Si0.48Sr0.29Ta0.23OxNy glass (N/(N+O) = 0.32) | r²SCAN (remark: a learned potential made the glass) | energy of formation (E_form): -2.409 eV/atom
Si0.62Y0.38OxNy glass (N/(N+O) = 0.07) | r²SCAN (remark: a learned potential made the glass) | energy of formation (E_form): -3.111 eV/atom
Si0.7Al0.23Ti0.07O1.885 glass | r²SCAN (remark: a learned potential made the glass) | energy of formation (E_form): -2.952 eV/atom
Sb29Se71 glass | r2SCAN+rVV10 (remark: a learned potential made the glass) | formation energy relative to the pure elements: -0.0997 eV/atom